Computed values

Calculations on LaSc2N3 (P-3m1) with MACE-MPA-0 (machine-learned potential) yield a volume of the unit cell (6 atoms) of 81.47 Å³ and a volume per atom of 13.58 Å³. With r2SCAN+rVV10, we obtain for Sr2Cu2ZrSe5 (C2/m) a volume of the conventional unit cell of 460.0 Å³ and a number of atoms in the cell of 20. Calculations on Cs2InCrBr6 (Fm-3m) with r2SCAN yield a volume of the unit cell (Z = 4) of 1392 Å³. Calculations on SiSSe (P222$_1$) with HSE06+D3 yield a volume of the unit cell (6 atoms) of 142.8 Å³. Calculations on SrHfIrAl (F-43m) with HSE03 yield a unit-cell volume (Z = 4) of 304.8 Å³. Calculations on BiNbO$_4$ (Cc) with r2SCAN+U yield a volume of the unit cell of 338.4 Å³ and a number of atoms in the cell of 24. With r2SCAN+rVV10, we obtain for MgY3O (Pm-3m) a unit cell volume (5 atoms) of 112.0 Å³. With GFN1-xTB (tight binding), we obtain for Al4PAs3 (R3m) a volume of the conventional unit cell (hexagonal axes, 24 atoms) of 517.5 Å³.